| Crystal | Space group | System | Method | Remark | Result |
|---|---|---|---|---|---|
| triclinic SrLa$_{2}$Al$_{2}$Ge$_{4}$ | P1, triclinic | P1 configuration | PET-MAD-S 1.6 (machine-learned potential) | - | incompressibility 60 GPa |
| YScSb2 | R-3m | - | r²SCAN | without LO-TO splitting | highest phonon wavenumber at q = 0 (without LO–TO splitting) 227 1/cm |
| Pt4SeS3 | P-4m2 | - | r²SCAN | - | average total dielectric constant (electronic + ionic) 14.3; mean energy ⟨ħω⟩ of the polar phonon modes 14 meV; average phonon energy ⟨ħω⟩ 28 meV |
| V7Ni | Im-3m | - | HSE | - | mean atomic volume 12.6 Å³ per atom |
| orthorhombic Sc$_{5}$SbBi$_{4}$ | Immm, orthorhombic | neutral vacancy on the bismuth sublattice (V$_\text{Bi}$) (site 1 of 2), 30 atoms/cell | LDA | - | electronic density of states near the Fermi level (within about 0.4 eV) 0.347 states/eV per atom |
| cubic PtAgZn$_{2}$ | Fm-3m, cubic | - | r²SCAN | - | ε″ (interband, 3 eV) 4.8; ε″ (interband, 5 eV) 5.1 |
| amorphous ZrSiO4 | - | Ta on Zr's site, mean over sites | r²SCAN | the same calculation in HSE06 failed its lab check; a learned potential made the glass | donor level (+1/0) above E$_{v}$ 3.66 eV; acceptor level (0/-1) above E$_{v}$ 4.11 eV |
| triclinic Y$_{8}$Cu$_{7}$MgO$_{20}$ | P1, triclinic | - | r²SCAN | - | m$_{h}$* (7° from b*) 10 mₑ; hole effective mass m$_{h}$* at 6° from [100] 12 mₑ; valence-band hole effective mass at an angle of 3° to the reciprocal axis c* 22 mₑ |
| Sc8PdZn2 | C2/m | - | r²SCAN | metallic, and in good metals electrons carry most of the heat | bulk modulus divided by modulus of rigidity 2.60; longitudinal elastic wave velocity (v$_{l}$) 5.01 km s⁻¹; transverse wave speed c$_{T}$ 2.53 km s⁻¹; Debye sound velocity v$_{D}$ 2.83 km s⁻¹; Debye temperature (Θ$_{D}$) 304 K; minimum lattice thermal conductivity 0.73 W/m-K |
| orthorhombic Y$_{4}$Cu$_{3}$In | Pmm2, orthorhombic | - | r²SCAN | - | E$_{f}$ -0.29 eV atom⁻¹ |
| orthorhombic Ag$_{5}$SbS$_{4}$ | Cmc2$_{1}$, orthorhombic | vacancy on the silver sublattice (V$_\text{Ag}$), Wyckoff 8b, (x, y, z) = (0.19, 0.06, 0.35) | r2SCAN with HSE06 band edges | - | acceptor level (0/-1) above E$_{v}$ 0.04 eV; acceptor level (0/-1) below E$_{c}$ 1.52 eV |
| ScNiZn3Bi4 | R3m | - | r2SCAN+rVV10 | - | mean atomic volume 26.4 Å³ per atom |
| monoclinic CuMg$_{2}$V$_{2}$O$_{8}$ | P2$_{1}$/c, monoclinic | - | r2SCAN, with HSE06's ε∞ | - | wavenumber of the highest vibrational mode at the Brillouin zone center with TO–LO splitting 982 1/cm; static birefringence 0.311 |
| orthorhombic Y$_{3}$MoO$_{7}$ | C222$_{1}$, orthorhombic | - | r2SCAN+U | - | DOS effective mass m$_{d}$* of the conduction band 0.74 mₑ; effective density of states in the conduction band at 300 K 1.6e+19 cm⁻³; energy distance to the next-lowest conduction band with the same spin orientation 0.41 eV; spin splitting between the conduction band edges 0.53 eV; effective mass (holes) 2.9 mₑ; m$_{h}$* (DOS) 3.0 mₑ |
| La2RhGe6 | P-3m1 | - | r²SCAN | - | modulus of rigidity 47.1 GPa; tensile modulus 119 GPa; Poisson's ratio 0.27; volumetric mass density 7.49 g/cm3; bulk modulus −V(∂P/∂V) 83.2 GPa; universal anisotropy 0.27 |
| orthorhombic molybdenum difluoride dioxide (MoO$_{2}$F$_{2}$) | Cmcm, orthorhombic | - | r2SCAN and r2SCAN+rVV10 | - | largest ω$_{LO}$ among the polar modes 1018 1/cm |